Calculated properties

## ordered ZnTe0.8S0.2 (No. 44), electrons in the conduction band
HSE06 + spin-orbit coupling results
maximum power factor divided by relaxation time at 300 K: 2.3 ×10¹⁰ W/(m K² s)
maximum power factor divided by relaxation time at 600 K: 8.2 ×10¹⁰ W/(m K² s)
maximum power factor divided by relaxation time at 900 K: 16 ×10¹⁰ W/(m K² s)